Computed values

Task: estimate the r2SCAN result for CsPuSF2 in Cmcm.
Answer: formation energy -3.01 eV/atom

Task: estimate the r2SCAN result for YPdGa2Al in #119.
Answer: unscreened plasma energy of free electrons 4.71 eV, least unscreened plasma energy over polarisations 4.63 eV, lowest plasmon 14.56 eV, plasmonic quality −ε1/ε2 at 633 nm 0.03, sunlight absorbed by an opaque piece 44 % and daylight through a 10 nm film 31 %

Q: What does r2SCAN give for NaBeSb in #194?
A: The energy above hull is 3 meV/atom, the cohesive energy is 2.78 eV/atom, the density is 3.68 g/cm³ and the formation energy with spin-orbit coupling is -0.301 eV/atom.
Experimentally, it has a density of 3.71 g/cm³ (Ni2In type, directly measured density).

Task: estimate the r2SCAN result for V5Pt in Cmmm.
Answer: density 9.254 g/cm³, mean distance to the nearest neighbour 2.521 Å, lattice constant a 4.327 Å, lattice constant b 12.32 Å, lattice constant c 3.027 Å and mean distance from the Pt site to its 14 nearest neighbours 2.787 Å

Q: What does r2SCAN give for BaAg2In in #166?
A: The interband ε2 (0.5 eV) is 51, the interband ε2 (0.75 eV) is 31, the interband ε2 (1 eV) is 22, the interband ε2 (1.25 eV) is 15, the interband ε2 (1.5 eV) is 13 and the interband ε2 (2 eV) is 9.0.

Task: estimate the MS-PBEl result for TaNb in Cmme.
Answer: volume 17.8 Å³/atom

Q: What does r2SCAN give for Tb3CuSnSe7 in #173?
A: The volume is 24.5 Å³/atom.

Task: estimate the HSE06 result for CoV2F9 in #5.
Answer: calculated band gap 0.00 eV

Q: What does r²SCAN+rVV10 give for AlTe2 in #12 (remark: elastically unstable)?
A: The elastic constant (C46) is 2.3 GPa.

Q: What does r²SCAN+rVV10 give for Y6Si2TeSe3 in C2/m?
A: The plasma frequency is 3.56 eV, the rms Fermi velocity is 6.62 ×10⁵ m/s, the resistivity times mean free path is 26.4 ×10⁻¹⁶ Ω m², the lowest plasma frequency is 2.99 eV, the highest plasma frequency is 3.95 eV and the resistivity times mean free path along best axis is 21.7 ×10⁻¹⁶ Ω m².

Task: estimate the PBEsol result for Sc4SnB2Se in #187.
Answer: lowest optical phonon at the zone centre (negative if imaginary) 65.09 cm⁻¹, resistivity from phonons at 300 K (in the basal plane) 41.83 μΩ cm, electron-phonon coupling constant λ 0.863 and electrons' mean free path at 300 K 2.763 nm

Task: estimate the r²SCAN+rVV10 result for CaZnSb2 in #62.
Answer: formation energy -0.62 eV/atom

Q: What does r²SCAN+rVV10 give for CaS2O6 in #146?
A: The electron effective mass is 0.98 m_e.

Task: estimate the r2SCAN result for BaMoO3 in Pn-3.
Answer: bulk modulus 143 GPa

Task: estimate the r²SCAN+rVV10 shifted to the HSE06 gap result for Rb2SrCeS4 in P2/m.
Answer: calculated onset above band gap 0.44 eV, onset of direct absorption at 10 per μm 2.91 eV, direct absorption at 589 nm 0.00 per μm and efficiency of an ideal solar cell 0.5 μm thick by direct absorption 10.7 %

Task: estimate the r2SCAN result for Mg3Pd2PtGa3 in #189.
Answer: width of hyperbolic range 0.00 eV and mean interband ε2 from 800 to 2500 nm 71

Task: estimate the r2SCAN result for LaPdPt in #74.
Answer: interband ε2 (3 eV) 18 and interband ε2 (5 eV) 8.8

Task: estimate the r2SCAN result for Ti4TaIr in #12.
Answer: shear modulus 66.7 GPa, Young's modulus 176 GPa, Poisson ratio 0.32, density 9.59 g/cm³, hydrostatic bulk modulus 163 GPa and universal anisotropy index 0.11

Q: What does PBEsol give for a (110)-oriented surface of TaSi2C3 in #36 (film 14.7 angstroms in thickness)?
A: The surface energy is 2.51 J/m2.

Task: estimate the r2SCAN result for LaPtP in #187.
Answer: states at Fermi level with spin-orbit coupling 0.39 per eV per atom and cohesive energy with spin-orbit coupling 5.66 eV/atom

Q: What does r2SCAN give for Nb4Sn3 in #220?
A: The bulk modulus is 140 GPa.

Q: What does r2SCAN give for ScCu4Sn in F-43m?
A: The volume is 14.5 Å³/atom.

Task: estimate the r²SCAN with spin–orbit coupling result for hole transport in SrBiO3 in #146 (remark: The holes are so heavy that they may hop rather than move in bands, which the calculation assumes).
Answer: Seebeck coefficient at 600 K (doping 1e+18 per cm³) 854 μV/K, Seebeck coefficient at 600 K (doping 1e+19 per cm³) 656 μV/K, Seebeck coefficient at 600 K (doping 1e+20 per cm³) 457 μV/K and Seebeck coefficient at 600 K (doping 1e+21 per cm³) 255 μV/K

Q: What does r2SCAN give for SrCmAtO6 in #163?
A: The electron effective mass is 0.88 m_e.